## Sc2Zr5O13 (R3)
r2SCAN results
isochoric heat capacity (50 K): 40 J/(mol K)
isochoric heat capacity (100 K): 136 J/(mol K)
isochoric heat capacity (200 K): 294 J/(mol K)
isochoric heat capacity (298 K): 378 J/(mol K)
isochoric heat capacity (600 K): 462 J/(mol K)
isochoric heat capacity (1000 K): 484 J/(mol K)

## CrNbO4 (I4_1md)
r2SCAN+U results
isochoric heat capacity (50 K): 9.6 J/(mol K)
isochoric heat capacity (100 K): 36.0 J/(mol K)
isochoric heat capacity (200 K): 83.4 J/(mol K)
isochoric heat capacity (298 K): 109.8 J/(mol K)
isochoric heat capacity (600 K): 137.4 J/(mol K)
isochoric heat capacity (1000 K): 145.2 J/(mol K)

## chalcopyrite MgSiAs2 (I-42d)
r2SCAN, quasi-harmonic to first order, at constant pressure, with the electrons' part, if any results
heat capacity at constant pressure at 300 K by r2SCAN: 88.8 J/(mol K)

## V4AgAuS8 (Cm)
PBEsol+DMFT results
electronic heat capacity coefficient γ: 37.23 mJ/(mol K²)

## Be2Si2AsP3 (C2)
r2SCAN results
vibrational entropy (50 K): 5.6 J/(mol K)
vibrational entropy (100 K): 28.8 J/(mol K)
vibrational entropy (200 K): 87.2 J/(mol K)
vibrational entropy (298 K): 141.6 J/(mol K)
vibrational entropy (600 K): 261.6 J/(mol K)
vibrational entropy (1000 K): 359.2 J/(mol K)

## Ba2NiP (R3m), (11-20) surface, 4.1 Å film
PBEsol+DMFT results
electronic heat capacity coefficient γ: 3.348 mJ/(mol K²)

## Nb3In (Pm-3n), +0.5% biaxial strain in the (110) plane
PBEsol+DMFT results
electronic heat capacity coefficient γ: 21.252 mJ/(mol K²)

## MgHfRhIn (P4mm)
r2SCAN results
energy above hull: 45 meV/atom
cohesive energy: 4.51 eV/atom
states at Fermi level: 0.33 per eV per atom
unenhanced Sommerfeld coefficient: 3.08 mJ/(mol K²)
density: 9.26 g/cm³
formation energy with spin-orbit coupling: -0.532 eV/atom

## Co2Pt (I4/mmm)
r2SCAN results
energy above hull: 69 meV/atom
cohesive energy: 5.10 eV/atom
states at Fermi level: 0.76 per eV per atom
unenhanced Sommerfeld coefficient: 5.40 mJ/(mol K²)
density: 13.92 g/cm³
formation energy with spin-orbit coupling: -0.049 eV/atom

## Rb5IrO6 (C2/m)
r2SCAN results
energy above hull: 1 meV/atom
cohesive energy: 3.61 eV/atom
states at Fermi level: 0.59 per eV per atom
unenhanced Sommerfeld coefficient: 16.8 mJ/(mol K²)
density: 5.23 g/cm³
formation energy with spin-orbit coupling: -1.293 eV/atom

## NiTiTeO6 (P4_2nm)
harmonic phonons (r2SCAN+U, with PBEsol+U's Born charges) results
ratio of the lowest phonon gap's upper edge to its lower (1 if there is no gap) by r2SCAN+U: 1.02
zero-point energy by r2SCAN+U: 74.9 meV per atom
vibrational entropy at 298 K by r2SCAN+U: 143.1 J/(mol K)
harmonic heat capacity at 298 K by r2SCAN+U: 162.9 J/(mol K)

## Cu2AuSn4 (R-3m)
r2SCAN results
energy above hull: 35 meV/atom
cohesive energy: 3.48 eV/atom
states at Fermi level: 0.34 per eV per atom
unenhanced Sommerfeld coefficient: 5.60 mJ/(mol K²)
density: 8.94 g/cm³
formation energy with spin-orbit coupling: -0.012 eV/atom